* Rb4UBr7 (C2/m): r2SCAN+U m_e*[010] 0.67 m_0
* C20H22MnN12O4 (P-1): r2SCAN+rVV10 electron effective mass m_e* at 14° to [1−11] 1.6 m_0, electron effective mass m_e* at 5° to [10−1] 3.9 m_0, electron effective mass m_e* (19° off the b-axis) 6.2 m_0